With DFT-r2SCAN, we obtain for AuBa$_{2}$Sn$_{16}$ (Fd$\bar{3}$m) a K$_{0}$ of 38 GPa.

Calculations on electrons in WNiP2 (P63/mmc) with r2SCAN + spin-orbit coupling (remark: The undoped crystal's own electrons and holes change the coefficient by 10 μV/K or more up to 10²¹ per cm³ at 300 K, up to 10²¹ at 600 K and up to 10²¹ at 900 K, and the second set's often at heavier doping and lower temperature too. Those values hang on the overlap, and on giving electrons and holes the same relaxation time. r2SCAN can close a real gap. HSE06 gives these bands no gap) yield a thermoelectric power at 600 K and a carrier density of 1e+18 cm⁻³ of -5 uV/K, a thermoelectric power at 600 K and a carrier density of 1e+19 cm⁻³ of -5 uV/K and a thermoelectric power at 600 K and a carrier density of 1e+20 cm⁻³ of -5 uV/K.